Simulation summary

r2SCAN+rVV10 run on YZrSb2 in R-3m, rhombohedral finished: unscreened plasma energy of the conduction electrons = 4.02 eV, lowest principal unscreened plasma frequency = 3.81 eV, lowest plasmon frequency = 15.87 eV, absorptance averaged over the solar spectrum in the opaque limit = 55 %, luminous transmittance T_lum for a 10 nm thin film = 34 %, width of the photon-energy range with hyperbolic dispersion = 0.00 eV
r2SCAN run on Nb4N5 in I4/m, tetragonal finished: superconducting Tc for a Coulomb pseudopotential of 0.10 = 18 K, superconducting Tc for a Coulomb pseudopotential of 0.16 = 14 K
r2SCAN with HSE06 band edges run on La(CO3)F in P-62m, hexagonal, V_O defect, 3g site at (0.42, 0, 0.5) (remark: The perfect crystal gains by a distortion that a defect or a carrier set off in another calculation, so it is probably unstable at 0 K, and these numbers are for the undistorted form) finished: ε(+1/+2) − Ev = 2.58 eV, Ec − ε(+1/+2) = 4.25 eV, ε(0/+1) − Ev = 2.77 eV, Ec − ε(0/+1) = 4.06 eV, ε(-1/0) − Ev = 5.58 eV, Ec − ε(-1/0) = 1.26 eV
r2SCAN run on HfV3P2 in I4mm, tetragonal, (110) in-plane biaxial strain of -0.75% finished: wavenumber of the lowest-lying optical phonon at the Brillouin zone centre (negative if imaginary) = 122.0 1/cm
r2SCAN run on ZrCo6Ge6 in P6/mmm, hexagonal (remark: has imaginary modes) finished: largest imaginary phonon frequency = -63 1/cm, highest phonon frequency ω_max = 361 1/cm
r2SCAN run on BaFe2Al3 in Cmcm finished: electric field gradient Vzz at Ba = -15.6 ×10²¹ V/m², EFG asymmetry parameter η at the Ba site = 0.38, magnitude of e²qQ/h at the Ba site = 89.0 MHz, position of the highest-frequency peak in the barium NQR spectrum = 45.6 MHz, electric field gradient Vzz at Fe = -8.66 ×10²¹ V/m², EFG asymmetry parameter η at the Fe site = 0.39
vdW-DF-C09 run on ZnBr2, two-dimensional crystal finished: ionization energy = 7.03 eV
r2SCAN+rVV10 with HSE06 band edges run on W2MoTe2Se4 in P-6m2, hexagonal, V_Se defect, 2h site at (1/3, 2/3, 0.25), under growth conditions most favorable to the defect finished: ΔEf(q = 0) with the Fermi energy at the VBM = 2.65 eV, ΔEf(q = -1) with the Fermi energy at the VBM = 3.51 eV, ΔEf(q = -2) with the Fermi energy at the VBM = 4.51 eV
r2SCAN+rVV10 run on alpha-PbO in P4/nmm, tetragonal, (001) facet, terminated by Pb over 2 O finished: surface energy σ = 0.19 J m-2
HSE06 run on Sr7Ag8In(AsO4)8 in P1 finished: computed electronic band gap = 0.00 eV
LDA run on CsIrF6 in R-3m, rhombohedral finished: total magnetic moment per atom = 0.25 μB per atom
r2SCAN run on InAl3N4 in Cm, monoclinic, (001) facet, terminated by Al over N and N and, on the other side, terminated by In over N finished: mean surface excess energy per unit area = 2.46 J m-2, average isotropic surface stress (positive = tensile) = 1.0 N/m
HSE06 with spin–orbit coupling run on Ga0.375Al0.625N–Al0.6875In0.3125N heterointerface, strained to GaN (0001) finished: conduction band offset ΔEc (positive if lower in Ga0.375Al0.625N) = -0.978 eV, computed Eg(Al0.625Ga0.375N) = 4.31 eV, computed Eg(In0.3125Al0.6875N) = 2.91 eV
r2SCAN+rVV10 run on C2H6O in Pc, monoclinic finished: distance to the convex hull = 95 meV atom⁻¹, atomization energy per atom = 3.99 eV atom⁻¹, theoretical density = 1.12 g/cm3
r2SCAN+U+rVV10 run on Cs3V2Br9 in P6_3/mmc, hexagonal finished: highest phonon frequency ω_max = 293 1/cm, highest zone-center longitudinal optical phonon frequency = 293 1/cm, ⟨ωph⟩ = 108 1/cm, θD (from mean phonon frequency) = 208 K, largest frequency gap in the phonon band structure = 61 1/cm, zero-point energy = 20.2 meV atom⁻¹
r2SCAN run on Mg8Ru in I4/mmm, tetragonal finished: ρλ product along the least favorable axis = 22.8 ×10⁻¹⁶ Ω m²
r2SCAN+rVV10 run on NaAuNpTe3 in Cmcm, orthorhombic finished: distance to the convex hull = 41 meV atom⁻¹, atomization energy per atom = 3.77 eV atom⁻¹, theoretical density = 7.86 g/cm3, formation enthalpy with spin-orbit coupling = -0.865 eV atom⁻¹
r2SCAN+U run on perovskite LaNiO3 in R-3c, rhombohedral, T = 300 K (remark: metallic, and in good metals electrons carry most of the heat; the lattice part leaves out scattering by electrons, so may be too high) finished: phonon thermal conductivity = 3.6 W m-1 K-1, isotopically pure lattice thermal conductivity = 3.6 W m-1 K-1, polycrystalline lattice thermal conductivity (100 nm grain size) = 3.3 W m-1 K-1, lattice thermal diffusivity = 1.2 mm²/s, heat capacity at constant volume (Cv) = 3.01 MJ/(m³ K), heat-capacity-weighted anharmonic phonon linewidth as a percentage of frequency = 3.7
HSE06 run on MnFe2I8 in C2/m, monoclinic finished: computed electronic band gap = 2.04 eV
r2SCAN run on HfTiZn2 in P4/mmm, tetragonal finished: C_abs/V of a small sphere in water (400–700 nm) = 15 μm²/μm³, C_abs/V of a small sphere in water (700–1350 nm) = 4.0 μm²/μm³
r2SCAN+rVV10 run on boron phosphide (100) on top of rubidium hexachloroplatinate (100) finished: shortest interatomic distance across the interface = 2.97 Å
r2SCAN run on Sc2Co5SiB2 in P4/mbm, tetragonal finished: mean Bader atomic volume of scandium = 9.2 Å³, mean Bader atomic volume of cobalt = 11.9 Å³, mean Bader atomic volume of silicon = 13.0 Å³, mean Bader atomic volume of boron = 8.2 Å³
HSE12s run on Nb2PdSi2 in Immm, orthorhombic, ε_[100] = +1.5%, uniaxial finished: mean atomic volume = 15.1 Å^3/atom
HSE06 run on CsReBr4 in Pbca, orthorhombic finished: computed electronic band gap = 2.51 eV
r2SCAN run on La4RuGa in C2/c finished: mean atomic volume = 30.0 Å^3/atom
r2SCAN with spin–orbit coupling run on Ba2GeS4 in P21/m, holes finished: Seebeck coefficient at room temperature and a carrier concentration of 1e+18 cm⁻³ = 564 μV K⁻¹, Seebeck coefficient at room temperature and a carrier concentration of 1e+19 cm⁻³ = 368 μV K⁻¹, Seebeck coefficient at room temperature and a carrier concentration of 1e+20 cm⁻³ = 182 μV K⁻¹, Seebeck coefficient at room temperature and a carrier concentration of 1e+21 cm⁻³ = 42 μV K⁻¹
r2SCAN+D3(BJ) run on CaAg2SiSe4 in I222, orthorhombic, (100) facet, 10.6 Å thick layer (remark: doubtful: the cells may differ in a second way, such as a distortion that only some of them made, so their differences needn't come from the stated change) finished: computed direct gap Eg,dir = 1.136 eV
HSE06 run on defect chalcopyrite ZnIn2Te4 finished: mean atomic volume = 34.4 Å^3/atom
r2SCAN run on CaMg2Pd2As2 in R-3m finished: magnitude of e²qQ/h at the Mg site = 4.55 MHz, position of the highest-frequency peak in the magnesium NQR spectrum = 1.37 MHz, electric field gradient Vzz at As = -1.76 ×10²¹ V/m², EFG asymmetry parameter η at the As site = 0.00, magnitude of e²qQ/h at the As site = 13.2 MHz, position of the highest-frequency peak in the arsenic NQR spectrum = 6.62 MHz
r2SCAN with HSE06 band edges run on BaSr2F6 in I4/mmm, tetragonal, Li_Sr defect, in the growth limit that most favours this defect (remark: further charges may be stable) finished: midgap formation energy = -0.11 eV
r2SCAN run on Mg2SnO4 in Pbam, orthorhombic, T = 300 K finished: phonon thermal conductivity = 10 W m-1 K-1, isotopically pure lattice thermal conductivity = 11 W m-1 K-1, polycrystalline lattice thermal conductivity (100 nm grain size) = 7.1 W m-1 K-1, lattice thermal diffusivity = 3.7 mm²/s, heat capacity at constant volume (Cv) = 2.80 MJ/(m³ K), heat-capacity-weighted anharmonic phonon linewidth as a percentage of frequency = 2.0
r2SCAN+rVV10 run on amorphous IGTO (In:Sn:Ga = 48:45:7) (remark: a learned potential made the glass; this method failed its lab check; its conductivities tend to be low) finished: Allen–Feldman thermal conductivity κAF at room temperature = 0.803 W m-1 K-1, thermal diffusivity D at room temperature = 0.325 mm²/s